DFT results

r²SCAN+rVV10 run on Ba₂GaO₃F [No. 107] finished: cell volume V (Z = 2) = 214.6 Å³
r²SCAN run on InNbO₄ [No. 12] finished: cell volume V = 342.9 Å³, number of atoms in the cell = 24
SevenNet-0 (machine-learned potential) run on Ag2In5 [C2/m] (remark: doubtful: it relaxed to a cell whose proportions differ from the given one's by over 8%) finished: cell volume V = 339.8 Å³, number of atoms in the cell = 14
PBEsol run on Pd₂CoNiGe₂ [No. 187] finished: cell volume V (Z = 1) = 77.67 Å³
MACE-MPA-0 (machine-learned potential) run on SrAgPO4 [Cmcm] finished: cell volume V = 411.0 Å³, number of formula units Z = 4, volume per atom = 14.68 Å³
PBEsol run on Hf₂N₂O [No. 11] finished: cell volume V (Z = 2) = 122.1 Å³
r²SCAN run on cubic Cu₃N finished: cell volume V (Z = 1) = 54.32 Å³
r²SCAN+U run on CaTiMo(PO₄)₃ [No. 161] finished: cell volume V (hexagonal axes, 108 atoms) = 1436 Å³
r²SCAN run on Y₃ScPd₁₂ [No. 123] finished: cell volume V = 269.0 Å³, number of atoms in the cell = 16
r²SCAN run on Hf₂Al₃ [No. 43] finished: cell volume V (Z = 8) = 718.0 Å³
r²SCAN run on Zn₃InGaN₄ [No. 1] finished: cell volume V (Z = 3) = 355.1 Å³
r²SCAN run on SnPb5C4Ge2 [P1] finished: cell volume V (12 atoms) = 264.6 Å³, volume per atom = 22.05 Å³